Calculated properties

delafossite PtCoO$_{2}$(0001)/hexagonal AlN(11$\bar{2}$0)
functional: r2SCAN+rVV10 with HSE06 band edges
remark: this method failed a lab check: a barrier's change between two metals on one substrate
electron barrier: 3.94 eV
hole barrier: 1.70 eV

hexagonal Cl$_{2}$F$_{12}$Pb$_{7}$ (P$\bar{6}$, hexagonal), neutral point defect V$_\text{F}$ (7-fold site), vs. pure elements, 42 atoms/cell
functional: r2SCAN+rVV10
defect formation energy: 5.26 eV

trigonal Li$_{2}$NaSb$_{2}$Y (P$\bar{3}$m1, trigonal), Sb-121 Mossbauer data
functional: r2SCAN meta-GGA
isomer shift against InSb (Sb): 1.76 mm/s
quadrupole coupling (Sb): -0.52 mm/s
field gradient Vzz (Sb): 1.18 ×10²¹ V/m²
field gradient's asymmetry (Sb): 0.00

tetragonal MoPt (P4/mmm, tetragonal)
functional: HSE06 hybrid DFT
density of states within about 0.2 eV of the Fermi level: 0.565 states/eV per atom
mean Fermi velocity: 6.511 10⁵ m/s

Y2Ir2Cu (Immm), -1.5% uniaxial strain along [010]
functional: r2SCAN meta-GGA
longest distance from Y to its first shell of neighbours: 3.581 Å
mean transverse strain: 0.575 %

trigonal AsCaCd$_{2}$Sb (P3m1, trigonal)
functional: DFT-LDA
remark: doubtful: it includes the strain energy of another functional's geometry
energy of formation: -0.52 eV per atom

monoclinic Cd$_{2}$O$_{4}$Sn (C2/m, monoclinic)
functional: PET-OMAD-S (machine-learned potential)
bulk modulus: 83 GPa

tetragonal Al$_{4}$Au$_{3}$Cu$_{4}$ (I4/mmm, tetragonal)
functional: r2SCAN meta-GGA
plasma frequency: 6.62 eV
rms Fermi velocity: 10.5 ×10⁵ m/s
resistivity times mean free path: 12.8 ×10⁻¹⁶ Ω m²
lowest plasma frequency: 4.25 eV
highest plasma frequency: 7.53 eV
resistivity times mean free path along best axis: 10.2 ×10⁻¹⁶ Ω m²

tetragonal Al$_{2}$CrPd$_{9}$ (P4/mmm, tetragonal)
functional: r2SCAN meta-GGA
mean Bader charge (Cr): 1.03 e
mean Bader charge (Pd): -0.50 e
mean Bader charge (Al): 1.74 e

cubic GaIrRhSc (F$\bar{4}$3m, cubic)
functional: WC
density of states within about 0.2 eV of the Fermi level: 0.165 states/eV per atom
mean Fermi velocity: 4.563 10⁵ m/s

tetragonal Ag$_{2}$F$_{2}$SSeSr$_{2}$ (P4mm, tetragonal)
functional: DD-RSH-CAM with spin-orbit coupling
theoretical excess of the least direct gap over the band gap by DD-RSH-CAM: 0.00 eV

orthorhombic Pd$_{4}$Sn (Cmmm, orthorhombic)
functional: HSE06 hybrid DFT
lowest optical phonon at the zone centre (negative if imaginary): 106.4 cm⁻¹

orthorhombic CaMnN$_{4}$Zr$_{2}$ (Cmcm, orthorhombic)
functional: r2SCAN meta-GGA
field gradient Vzz (Ca): 2.62 ×10²¹ V/m²
field gradient's asymmetry (Ca): 0.55
quadrupole coupling size (Ca): 2.59 MHz
highest NQR line (Ca): 0.537 MHz
field gradient Vzz (Mn): 1.25 ×10²¹ V/m²
field gradient's asymmetry (Mn): 0.63

rhombohedral GaInO$_{4}$Zn (R3m, rhombohedral), point defect K$_\text{In}$
functional: HSE06 hybrid DFT
remark: further charges may be stable
zero phonon line (electron capture at charge -1): 2.03 eV
relaxation energy (electron capture at charge -1): 1.04 eV
mean phonon energy (electron capture at charge -1): 44 meV
lower bound on the Huang Rhys factor (electron capture at charge -1): 23.8
classical barrier to nonradiative capture (electron capture at charge -1): 0.23 eV
emission peak if radiative (electron capture at charge -1): 0.99 eV

tetragonal BaFGaO$_{4}$Sr$_{2}$ (I4/mcm, tetragonal), point defect V$_\text{Sr}$, at the allowed chemical potentials that minimize its formation energy
functional: r2SCAN with HSE06 band edges
remark: further charges may be stable
formation energy with Fermi level at valence band top (charge +1): 3.69 eV
formation energy with Fermi level at valence band top (charge -1): 4.01 eV
formation energy with Fermi level at valence band top (charge -2): 5.63 eV

monoclinic Al$_{3}$Ir$_{2}$Sr$_{2}$ (C2/m, monoclinic)
functional: r2SCAN meta-GGA
resistivity times mean free path along worst axis: 41.6 ×10⁻¹⁶ Ω m²

Sr4In6O12Te (I-43m)
functional: r2SCAN meta-GGA
mean electron mass: 0.41 electron masses

monoclinic GeLi$_{2}$S$_{2}$Se$_{2}$Sr (C2, monoclinic), biaxially strained by +1% in the (001) plane
functional: HSE06 hybrid DFT
theoretical smallest direct gap: 2.612 eV

tetragonal Al$_{3}$Ir$_{4}$Nb (P4/mmm, tetragonal)
functional: r2SCAN meta-GGA
theoretical band gap with spin-orbit coupling: 0.00 eV

orthorhombic Cu$_{2}$InLa (Pmma, orthorhombic)
functional: r2SCAN meta-GGA
quadrupole coupling size (In): 93.5 MHz
highest NQR line (In): 15.5 MHz

triclinic CuHg$_{2}$InS$_{3}$Te (P1, triclinic)
functional: DFT (PBEsol)
lowest optical phonon at the zone centre (negative if imaginary): 31.07 cm⁻¹

trigonal Ni$_{8}$Sc$_{3}$Y (P3m1, trigonal)
functional: r2SCAN meta-GGA
field gradient Vzz (Y): -0.33 ×10²¹ V/m²
field gradient's asymmetry (Y): 0.00

SmRhIn (P-62m)
functional: r2SCAN meta-GGA
energy of formation: -0.82 eV per atom

hexagonal Mg$_{5}$Pd (P$\bar{6}$2m, hexagonal)
functional: r2SCAN meta-GGA
states at the Fermi level per eV per atom of its element (Pd 4d): 0.12